First-principles data

formula & symmetry & expt. & method & result \\
\hline
Pd3B & P6322 & Pd3B (Pnma): density = 10.925 g/cm³ (X-ray) & r2SCAN meta-GGA & E_above_hull 14 meV per atom; cohesive energy per atom 4.87 eV atom⁻¹; density of states at the Fermi energy 0.34 per eV per atom; unrenormalised electronic heat capacity coefficient 3.24 mJ/(mol K²); mass density 10.33 g cm⁻³ \\
CaHf$_{3}$N$_{4}$ & P6$_{3}$/mmc, hexagonal & - & r2SCAN meta-GGA & E_above_hull 25 meV per atom; cohesive energy per atom 6.89 eV atom⁻¹; density of states at the Fermi energy 0.19 per eV per atom; unrenormalised electronic heat capacity coefficient 3.60 mJ/(mol K²); mass density 10.71 g cm⁻³; E$_{form}$ (SOC) -1.846 eV atom⁻¹ \\
CrAu$_{14}$In & Amm2, orthorhombic & - & r2SCAN meta-GGA & E_above_hull 26 meV per atom; cohesive energy per atom 3.40 eV atom⁻¹; density of states at the Fermi energy 0.30 per eV per atom; unrenormalised electronic heat capacity coefficient 11.2 mJ/(mol K²); mass density 17.18 g cm⁻³; E$_{form}$ (SOC) -0.035 eV atom⁻¹ \\
Ni2PdSe4 & Fd-3m & - & r2SCAN meta-GGA & E_above_hull 13 meV per atom; cohesive energy per atom 3.71 eV atom⁻¹; density of states at the Fermi energy 0.45 per eV per atom; unrenormalised electronic heat capacity coefficient 7.42 mJ/(mol K²); mass density 6.85 g cm⁻³ \\
ScMn$_{2}$Al$_{5}$ & I4/mmm, tetragonal & - & r2SCAN meta-GGA & E_above_hull 15 meV per atom; cohesive energy per atom 3.94 eV atom⁻¹; density of states at the Fermi energy 0.35 per eV per atom; unrenormalised electronic heat capacity coefficient 6.56 mJ/(mol K²); mass density 3.89 g cm⁻³ \\
Cs$_{2}$Rb(CO$_{3}$)$_{2}$ & C2/m, monoclinic & - & r2SCAN meta-GGA & E_above_hull 19 meV per atom; cohesive energy per atom 4.85 eV atom⁻¹; density of states at the Fermi energy 0.90 per eV per atom; unrenormalised electronic heat capacity coefficient 23.3 mJ/(mol K²); mass density 3.68 g cm⁻³ \\
Mg$_{4}$Ag$_{3}$Ge & R$\bar{3}$m, rhombohedral & - & r2SCAN meta-GGA & E_above_hull 73 meV per atom; cohesive energy per atom 2.59 eV atom⁻¹; density of states at the Fermi energy 0.29 per eV per atom; unrenormalised electronic heat capacity coefficient 5.52 mJ/(mol K²); mass density 5.61 g cm⁻³ \\
CaAgAu$_{2}$ & Pmmn, orthorhombic & - & r2SCAN meta-GGA & E_above_hull 63 meV per atom; cohesive energy per atom 3.46 eV atom⁻¹; density of states at the Fermi energy 0.28 per eV per atom; unrenormalised electronic heat capacity coefficient 2.68 mJ/(mol K²); mass density 11.15 g cm⁻³; E$_{form}$ (SOC) -0.496 eV atom⁻¹ \\